orthorhombic Ta<sub>4</sub>FeNiO<sub>12</sub> in No. 65 by r2SCAN+U -> electron effective mass m<sub>n</sub>* (density of states) 3.3 mₑ, 300 K effective density of conduction-band states N<sub>C</sub> 1.5e+20 per cm³, CB1–CB2 separation within the CBM spin channel 0.03 eV, hole eff. mass 18 mₑ, valence band DOS mass 17 mₑ, effective density of states at the valence band edge at 300 K 1.7e+21 per cm³